Calculated properties

cubic TiCo4Pt in F-43m, no. 216 / GGA-PBEsol / volume of the conventional unit cell 285.1 Å³ / number of formula units Z 4 / volume per atom 11.88 Å³
tetragonal LaIn2Sn in P4/mmm, no. 123 / MACE-MPA-0 (machine-learned potential) / cell volume V 110.2 Å³ / number of formula units Z 1
rutile TiO2 in P42/mnm / GGA-PBE / unit cell volume (Z = 2) 64.00 Å³ / volume per atom 10.67 Å³
tetragonal PrErCu2O2S2 in P4mm, no. 99 / r²SCAN / unit-cell volume 125.5 Å³ / number of formula units Z 1